{"formula": "As2Se3(010) (P21/c)/HfO2(110) (Pca21) stack", "xc": "r2SCAN+rVV10", "work of separation [J/m²]": 0.51, "shortest distance across [Å]": 2.57, "interface dipole [eV]": -0.19}
{"formula": "BaSrTi2O6(110) (I4mm) [perovskite (100)]/Sr3Ti2O7(001) (I4/mmm) stack", "xc": "r2SCAN+rVV10", "work of separation [J/m²]": 2.94, "shortest distance across [Å]": 1.94, "interface dipole [eV]": 2.90}
{"formula": "CsPbCl3(110) (Pm-3m)/Gd2O3(110) (Ia-3) stack", "xc": "r2SCAN+rVV10", "work of separation [J/m²]": 0.86, "shortest distance across [Å]": 2.19, "interface dipole [eV]": 1.13}
{"formula": "Pm-3n Nb3Au(110) on R-3 ZnPtF6(01-12)", "xc": "r2SCAN+rVV10", "remark": "this method failed a lab check: work of separation", "work of separation [J/m²]": 4.41}
{"formula": "CdZnTe2(100) (P-4m2) [zincblende (110)]/Zn2SnO4(100) (Imma) [spinel (110)] stack", "xc": "r2SCAN+rVV10", "work of separation [J/m²]": 0.889, "shortest distance across [Å]": 1.94, "interface dipole [eV]": 0.230}
{"formula": "Ta2Se(001) (P4/nmm)/Nb3Sn(100) (Pm-3n) stack", "xc": "r2SCAN+rVV10", "work of separation [J/m²]": 1.37, "shortest distance across [Å]": 2.53, "contact potential [eV]": 0.06}
{"formula": "I41/amd SrCu2O2(100) on F-43m BeTe(110)", "xc": "r2SCAN+rVV10", "work of separation [J/m²]": 0.44, "shortest distance across [Å]": 2.30, "interface dipole [eV]": -0.23}
{"formula": "Au(111) on HfO2(101) (tetragonal zirconia type)", "xc": "r2SCAN+rVV10", "remark": "this method failed a lab check: a work of adhesion's change between two substrates", "work of separation [J/m²]": 0.70, "work of adhesion (at most twice the metal's surface energy) [J/m²]": 0.70, "contact angle [degrees]": 115}
{"formula": "Ti8C5(01-12) (R-3m)/TiC(100) (Fm-3m) stack", "xc": "r2SCAN+rVV10", "work of separation [J/m²]": 4.64, "shortest distance across [Å]": 2.04, "contact potential [eV]": -0.560}
{"formula": "BaTe2(101) (I4/mcm)/SrSiO3(11-1) (C2/c) stack", "xc": "r2SCAN+rVV10", "work of separation [J/m²]": 1.08, "shortest distance across [Å]": 2.57, "interface dipole [eV]": -0.164}
{"formula": "Pm-3m NbIr3(100) on Cm B4C(010)", "xc": "r2SCAN+rVV10", "remark": "this method failed a lab check: work of separation", "work of separation [J/m²]": 4.51}
{"formula": "MgF2(101) (P42/mnm)/GeO2(100) (P42/mnm) stack", "xc": "r2SCAN+rVV10", "work of separation [J/m²]": 1.86, "shortest distance across [Å]": 1.99, "interface dipole [eV]": -1.72}
{"formula": "K2MgH4(001) (I4/mmm)/InGaAs2(100) (P-4m2) [zincblende (110)] stack", "xc": "r2SCAN+rVV10", "work of separation [J/m²]": 0.491, "shortest distance across [Å]": 1.84, "interface dipole [eV]": -3.05}
{"formula": "Ni2Si(001) (Pnma)/CuAl(11-2) (C2/m) stack", "xc": "r2SCAN+rVV10", "work of separation [J/m²]": 3.71, "shortest distance across [Å]": 2.31, "contact potential [eV]": 0.45}
{"formula": "BaTiO3(100) (Amm2)/OsAl2(001) (I4/mmm) stack", "xc": "r2SCAN+rVV10", "work of separation [J/m²]": 2.32, "shortest distance across [Å]": 1.82, "interface dipole [eV]": 0.66}
{"formula": "CuBSe2(110) (I-42d)/Rb2ZnCl4(001) (Pnma) stack", "xc": "r2SCAN+rVV10", "work of separation [J/m²]": 0.24, "shortest distance across [Å]": 2.50, "interface dipole [eV]": 0.64}